Calculated properties

crystal; symmetry; method; remark; result
PrAs; Fm-3m; DFT-PBE; -; "conventional cell volume 225.8 Å³; number of atoms in the cell 8"
monoclinic K2Sn2S5; C2/c, monoclinic; DFT (LDA); -; conventional cell volume (36 atoms) 894.2 Å³
hexagonal NbSiC2; P63mc, hexagonal; DFT-PBEsol; -; conventional cell volume (8 atoms) 97.42 Å³
MnFe3Co; I4mm; DFT-r2SCAN; doubtful: the run may have ended in a false, metastable or unconverged electronic or spin state; conventional cell volume (Z = 2) 114.3 Å³
monoclinic Sn3Se2Te; C2/c, monoclinic; r2SCAN+rVV10; -; "conventional cell volume (24 atoms) 683.6 Å³; volume per atom 28.48 Å³"
Li3LaPu2S6; C2/m; DFT-r2SCAN; -; "conventional cell volume (Z = 2) 531.6 Å³; volume per atom 22.15 Å³"
hexagonal Li3As; P63/mmc, hexagonal; DFT-PBEsol; -; "conventional cell volume (8 atoms) 125.5 Å³; volume per atom 15.69 Å³"
MgSnN2; R3m; SevenNet-0 (machine-learned potential); -; "conventional cell volume (hexagonal axes, 12 atoms) 174.0 Å³; volume per atom 14.50 Å³"